First-principles data

DFT (r2SCAN) gives PbFCl-type lanthanum oxychloride a volume of the unit cell (Z = 2) of 117.5 Å³.

PET-OMat-S (machine-learned potential) predicts that Mg5HgSTe5 [Cm, monoclinic] has a volume of the unit cell of 783.7 Å³ and a number of formula units Z of 2.

revPBE predicts that BeCd3S2Se2 [P3m1, trigonal] has a volume of the unit cell of 202.6 Å³ and a number of formula units Z of 1.

DFT (r2SCAN) gives HfTi2Tl2C2 [R-3m, rhombohedral] a volume of the unit cell (hexagonal axes, Z = 3) of 339.4 Å³.

DFT (r2SCAN) predicts that Ta3O7Br [Cmcm, orthorhombic] has a volume of the unit cell of 672.3 Å³ and a number of formula units Z of 4.

DFT-PBEsol gives Y3NiLi2Al3 [P-62m] a volume of the unit cell of 177.1 Å³ and a number of atoms in the cell of 9.

DFT-PBEsol predicts that MnFeCo5 [P2/m, monoclinic] (remark: doubtful) has a volume of the unit cell of 144.2 Å³ and a number of formula units Z of 2.

PET-OMAD-S (machine-learned potential) predicts that Li4WO4 [I4/m] has a volume of the unit cell of 180.8 Å³ and a number of formula units Z of 2.

DFT-PBE gives AlBSb2 [P-4m2, tetragonal] a volume of the unit cell of 97.03 Å³, a number of atoms in the cell of 4 and a volume per atom of 24.26 Å³.

PET-OMat-S (machine-learned potential) gives RhPtPb4 [I422] a volume of the unit cell (12 atoms) of 284.9 Å³ and a volume per atom of 23.74 Å³.

r2SCAN+U+rVV10 gives LuWO4 [P-1, triclinic] a volume of the unit cell (12 atoms) of 146.9 Å³ and a volume per atom of 12.24 Å³.

BEEF-vdW gives ZrGeTe4 [Cmc21, orthorhombic] a volume of the unit cell of 772.3 Å³, a number of formula units Z of 4 and a volume per atom of 32.18 Å³.

N12 gives Hf5ZrO6 [P-6, hexagonal] a volume of the unit cell (12 atoms) of 145.5 Å³ and a volume per atom of 12.12 Å³.

SevenNet-l3i5 (machine-learned potential) predicts that HfTi2SiO8 [P2/m, monoclinic] has a volume of the unit cell of 126.0 Å³ and a number of atoms in the cell of 12.

DFT-PBE gives A15 V3Co a volume of the unit cell of 100.4 Å³ and a number of formula units Z of 2.

vdW-DF gives rhombohedral LaCuO3 a volume of the unit cell (hexagonal axes, 30 atoms) of 373.8 Å³.

DFT (r2SCAN) gives In2Mo15Se19 [R-3c, rhombohedral] a volume of the unit cell (hexagonal axes, 216 atoms) of 4866 Å³ and a volume per atom of 22.53 Å³.

DFT (r2SCAN) predicts that MoCoB [Pnma] has a volume of the unit cell (Z = 4) of 120.7 Å³.

DFT (r2SCAN) predicts that Ba2PtIn3 [Cm] has a volume of the unit cell (12 atoms) of 368.0 Å³ and a volume per atom of 30.67 Å³.

DFT (r2SCAN) gives YOs2GeP [I4mm, tetragonal] a volume of the unit cell (Z = 2) of 167.3 Å³.

DFT (r2SCAN) predicts that Ca2Ga(CN3)(CN2) [P1, triclinic] has a volume of the unit cell (10 atoms) of 137.6 Å³ and a volume per atom of 13.76 Å³.

DFT (r2SCAN) predicts that CaHgO2 [P63/mmc, hexagonal] has a volume of the unit cell (Z = 2) of 138.3 Å³.

rev-vdW-DF2 predicts that Ru3Te4 [R-3m] has a volume of the unit cell (hexagonal axes) of 487.4 Å³ and a number of formula units Z of 3.

HSEsol gives orthorhombic lithium copper vanadate a volume of the unit cell of 276.9 Å³, a number of atoms in the cell of 28 and a volume per atom of 9.890 Å³.

DFT (r2SCAN) predicts that AlGa6As7 [R3m, rhombohedral] has a volume of the unit cell (hexagonal axes, Z = 3) of 956.2 Å³ and a volume per atom of 22.77 Å³.

MACE-MPA-0 (machine-learned potential) gives AgCuSn2 [Pmm2, orthorhombic] a volume of the unit cell (4 atoms) of 87.11 Å³.

hybrid DFT (HSE06) predicts that IrPt6Ag [P4/mmm] has a volume of the unit cell (Z = 1) of 121.5 Å³.

PET-OMat-S (machine-learned potential) gives Hf2ZrCo3Zn3In3 [Imm2, orthorhombic] a volume of the unit cell of 393.2 Å³, a number of formula units Z of 2 and a volume per atom of 16.38 Å³.

DFT-PBEsol gives Zr6GaBi2 [P-62m] a volume of the unit cell of 199.1 Å³ and a number of formula units Z of 1.

DFT (r2SCAN) predicts that SnGe2Si5 [P3m1, trigonal] has a volume of the unit cell of 178.8 Å³ and a number of formula units Z of 1.

PW91 gives CaPt5 [P6/mmm] a volume of the unit cell of 111.3 Å³, a number of formula units Z of 1 and a volume per atom of 18.56 Å³.

DFT-PBEsol gives SnGe2S3 [I4/mmm, tetragonal] a volume of the unit cell of 248.7 Å³ and a number of atoms in the cell of 12.